{"compound": "monoclinic Pt2AuCu2", "space_group": "C2/m, no. 12", "method": "r2SCAN", "average bond length from Pt to its 12 closest atoms [Å]": 2.731}